At the r2SCAN meta-GGA level, Al7Ag2La2Sr (R-3m) shows an electrons per atom (filled shells, Al 3p) of 2.3 and a band centre from the Fermi level (filled shells, Al 3p) of -2.79 eV.
At the r2SCAN+U level, Ir8ZnCu8Sr15O48 (P1) shows a net moment of 0.00 μB per atom.
At the PBE0+SOC level, InGaAsSb (P3m1) (remark: doubtful: the k-mesh, or the interpolation on it, may be too coarse) shows a calculated smallest direct gap of 0.738 eV.
At the r2SCAN+rVV10 level, Rb3InS3 (C2/m) (at 300 K) shows a lattice thermal conductivity of 0.70 W/(m K), an isotopically pure lattice thermal conductivity of 0.70 W/(m K), a lattice thermal conductivity in 100 nm grains of 0.58 W/(m K), a lattice thermal diffusivity of 0.59 mm²/s, an isochoric heat capacity of 1.19 MJ/(m³ K) and a heat capacity weighted anharmonic linewidth percent of frequency of 6.0.
At the r2SCAN+SOC level, holes in cinnabar (HgS) (P3_221) shows a highest power factor over relaxation time (300 K) of 13 ×10¹⁰ W/(m K² s), a highest power factor over relaxation time (600 K) of 29 ×10¹⁰ W/(m K² s) and a highest power factor over relaxation time (900 K) of 42 ×10¹⁰ W/(m K² s).
At the r2SCAN meta-GGA level, WNb5 (Cmmm) shows a states at Fermi level with spin-orbit coupling of 1.17 per eV per atom and a cohesive energy with spin-orbit coupling of 6.56 eV/atom.
According to mBEEF, Pt3Pd3La4Ca2 (I4/mmm) (remark: doubtful: it includes the strain energy of another functional's geometry) has an energy of formation of -0.96 eV per atom.
According to r2SCAN+rVV10 shifted to the HSE06 gap, ZnCs4P2 (R-3m) has a calculated onset above band gap of 0.63 eV, an onset of direct absorption at 10 per μm of 2.49 eV, a direct absorption at 589 nm of 0.090 per μm and an efficiency of an ideal solar cell 0.5 μm thick by direct absorption of 12.3 %.